| compound | space group | functional | remark | bulk over shear modulus | longitudinal sound speed [km/s] | transverse sound speed [km/s] | mean sound speed [km/s] | Debye temperature [K] | minimum lattice thermal conductivity [W/(m K)] |
|---|---|---|---|---|---|---|---|---|---|
| Sr2NiIrO6 | P1 | r2SCAN+U | - | 3.68 | 5.37 | 2.40 | 2.71 | 351 | 1.1 |
| CaLa4P5 | Immm, No. 71 | r2SCAN+rVV10 | metallic, and in good metals electrons carry most of the heat | 2.10 | 5.04 | 2.72 | 3.04 | 300 | 0.64 |
| La3AgZn8 | R3m, No. 160 | r²SCAN | metallic, and in good metals electrons carry most of the heat | 5.27 | 3.27 | 1.27 | 1.44 | 159 | 0.44 |
| CaMgSi2 | Pnma, No. 62 | r²SCAN | - | 1.44 | 6.82 | 4.09 | 4.52 | 488 | 1.1 |
| TiTaMoRh | F-43m, No. 216 | r²SCAN | metallic, and in good metals electrons carry most of the heat | 2.18 | 5.68 | 3.03 | 3.39 | 403 | 1.0 |
| La2Rh2PdSi3 | Amm2, No. 38 | r²SCAN | metallic, and in good metals electrons carry most of the heat | 2.07 | 5.39 | 2.92 | 3.26 | 363 | 0.87 |
| Sr8PdAu2 | C2/m | r²SCAN | metallic, and in good metals electrons carry most of the heat | 2.42 | 2.79 | 1.44 | 1.61 | 138 | 0.26 |
| CaLaFeO4 | I4mm, No. 107 | r2SCAN+U | - | 2.16 | 6.83 | 3.65 | 4.08 | 516 | 1.4 |
| Ca4Mg3Al | P4/mmm, No. 123 | r²SCAN | metallic, and in good metals electrons carry most of the heat | 1.59 | 5.44 | 3.18 | 3.53 | 339 | 0.68 |
| AgCu2RuF8 | P-1, No. 2 | r²SCAN | - | 3.05 | 3.74 | 1.79 | 2.01 | 254 | 0.73 |
| LiYbS2 | R-3m, No. 166 | r²SCAN | - | 1.73 | 4.18 | 2.39 | 2.65 | 293 | 0.68 |
| SrCa6La | C2/m | r²SCAN | metallic, and in good metals electrons carry most of the heat | 1.96 | 3.67 | 2.02 | 2.25 | 189 | 0.34 |